[r2SCAN+rVV10] SrCaNiZn intermetallic (space group R3m): average atomic basin volume of strontium from Bader analysis = 29.2 Å³, average atomic basin volume of calcium from Bader analysis = 30.0 Å³, average atomic basin volume of nickel from Bader analysis = 28.8 Å³, average atomic basin volume of zinc from Bader analysis = 25.6 Å³
[PBEsol with spin–orbit coupling] ZrGeSb (space group P4/nmm): ω_p = 4.3 eV, ⟨v_F²⟩^(1/2) = 0.65 ×10⁶ m/s, Allen–Dynes logarithmically averaged phonon energy = 18 meV, coupling-weighted RMS phonon energy = 20 meV, EPC constant λ × second moment of the phonon energy ⟨ω²⟩ = 120 meV², phonon energy at 50% of the integrated e-ph coupling strength λ = 19 meV
[r²SCAN] VCaTeO6 (space group P-31c): energy above the ground-state hull = 38 meV atom⁻¹, cohesive energy (E_coh) = 5.11 eV per atom, mass density = 4.58 g cm⁻³, formation energy with SOC = -2.203 eV per atom
[r²SCAN] Hf2Co4P3 (hafnium cobalt phosphide) (space group P-62m): total spin mag. moment incl. SO coupling = 0.52 μB per formula unit
[r²SCAN] Cs2GeF6 (space group Fm-3m): electron Fröhlich coupling constant = 5.58, dimensionless Fröhlich hole–phonon coupling constant = 40.9, average energy of the polar longitudinal-optic modes = 26 meV
[r2SCAN+rVV10 with HSE06 band edges] Pm-3m PrCd(100) on I41/a SrMoO4(001) (remark: this method failed a lab check: a barrier's change between two metals on one substrate; 4f levels left out): electron barrier height = 0.42 eV, hole barrier height = 4.77 eV
[r²SCAN] Na4SmDy3S8 (space group R-3m): formation energy = -2.14 eV per atom
[r²SCAN] Mn3Sm2Sb4S12 (space group P-1): S 3p PDOS per atom integrated over occupied states = 4.8, barycentre of the filled part of the S 3p band referenced to the valence band edge E_v = -3.10 eV
[r2SCAN with HSE06 band edges] niocalite (NbCa7Si4O17F), V(Ca), site 2a at 0 0.12 0: emission linewidth at 300 K for electron capture by the -1 charge state = 0.78 eV
[r2SCAN with HSE06 band edges] Bi2Ti2O7 (space group C2/m), N on O's site, site 4i at 0.39 0 0.77 (remark: further charges may be stable): no. of unpaired electrons for defect charge +3 = 0.00, no. of unpaired electrons for defect charge 0 = 1, no. of unpaired electrons for defect charge -1 = 0.00
[AMSET without the carriers' screening of phonons (r2SCAN's bands fitted to HSE06's, with spin-orbit coupling)] Te4S (space group P3221), temperature: 300, bands: hse06, carriers: holes, doping: 19: S (AMSET, p = 10¹⁹ cm⁻³, T = 300 K) = 260 μV/K, peak thermoelectric power factor (PF) for holes calculated with AMSET at 300 K = 15.4 μW/(cm K²), (S²σ)_max for hole doping along the highest-PF axis (AMSET, T = 300 K) = 22.9 μW/(cm K²), thermoelectric power factor (PF) anisotropy ratio, best/worst axis, with hole doping optimized for the best axis (AMSET, T = 300 K) = 1.9, maximum p-type thermoelectric figure of merit at 300 K (assumed κ_L) = 0.32
[r²SCAN] GdNbO4 (gadolinium niobium oxide) (space group I41/amd), on the lattice of GdVO4 (remark: without LO-TO splitting): top zone-centre optical mode = 972 1/cm
[r²SCAN] UNpMnFe intermetallic (space group F-43m): average atomic basin volume of uranium from Bader analysis = 19.6 Å³, average atomic basin volume of neptunium from Bader analysis = 19.1 Å³, average atomic basin volume of manganese from Bader analysis = 13.0 Å³, average atomic basin volume of iron from Bader analysis = 13.5 Å³
[BEEF-vdW] Sr2AlNbO6 (strontium aluminum niobium oxide) (space group Fm-3m), Na(Nb), 1 in 4 (remark: doubtful: the moment doesn't fit the electron count, so bands are partly filled on this k-mesh): total spin magnetic moment of the cell = 3.335 μ_B, largest local magnetic moment (spin contribution) = 0.300 μ_B
[Boltzmann transport at a constant relaxation time (r2SCAN's bands fitted to HSE06's, with spin-orbit coupling)] CdAs2 (space group I4122), temperature: 900, bands: hse06: undoped Seebeck coefficient at 900 K = -303 μV/K
[HSE06 with spin–orbit coupling] Li4Ba3Sn8 intermetallic (space group C2/m): intrinsic thermopower along the most conductive direction at 300 K = -59 μV/K, intrinsic thermopower along the most conductive direction at 600 K = -80 μV/K, intrinsic thermopower along the most conductive direction at 900 K = -80 μV/K, S (undoped, second-best conducting axis, 300 K) = -19 μV/K, S (undoped, second-best conducting axis, 600 K) = -24 μV/K, S (undoped, second-best conducting axis, 900 K) = -14 μV/K
[r²SCAN] Sr2Ni4InGe3 (space group P-4m2): spectral reflectance R(λ) at 450 nm = 42 %, spectral reflectance R(λ) at 550 nm = 55 %, spectral reflectance R(λ) at 633 nm = 62 %, spectral reflectance R(λ) at 650 nm = 63 %
[HSE06] Cu4Al3 intermetallic (space group R3): mean atomic volume = 13.2 A^3/atom
[r²SCAN] CrCoNi2 intermetallic (space group I-4m2): imaginary part of the interband dielectric function at 0.5 eV = 62, imaginary part of the interband dielectric function at 0.75 eV = 60, imaginary part of the interband dielectric function at 1 eV = 51, imaginary part of the interband dielectric function at 1.25 eV = 44, imaginary part of the interband dielectric function at 1.5 eV = 39, imaginary part of the interband dielectric function at 2 eV = 33
[r2SCAN+rVV10] CsRbPdH2 (cesium rubidium palladium hydride) (space group R3m): Cs 5p PDOS per atom integrated over occupied states = 6.0, barycentre of the filled part of the Cs 5p band referenced to the valence band edge E_v = -8.58 eV, Rb 4p PDOS per atom integrated over occupied states = 6.0, barycentre of the filled part of the Rb 4p band referenced to the valence band edge E_v = -11.34 eV, Pd 4d PDOS per atom integrated over occupied states = 9.6, barycentre of the filled part of the Pd 4d band referenced to the valence band edge E_v = -0.78 eV
[r²SCAN] NbPd4Al5 intermetallic (space group P4/mmm): D(E_F) = 0.33 per eV per atom
[r2SCAN+rVV10] Cs2CuBr4 (cesium copper bromide) (space group Pnma): C11 = 27.7 GPa, C12 = 7.0 GPa, C13 = 10.5 GPa, C22 = 27.6 GPa, C23 = 8.6 GPa, C33 = 26.9 GPa
[r2SCAN with spin–orbit coupling] Y3Fe7Ni2 intermetallic (space group R-3m): magnetic anisotropy energy density = -0.59 MJ/m³, magnetic anisotropy energy (MAE) = -0.076 meV per magnetic atom, spin magnetization = 1.01 T
[r²SCAN] SrAlP (space group Pnma): imaginary part of the interband dielectric function at 0.5 eV = 19, imaginary part of the interband dielectric function at 0.75 eV = 8.4, imaginary part of the interband dielectric function at 1 eV = 4.4, imaginary part of the interband dielectric function at 1.25 eV = 3.9, imaginary part of the interband dielectric function at 1.5 eV = 3.7, imaginary part of the interband dielectric function at 2 eV = 8.7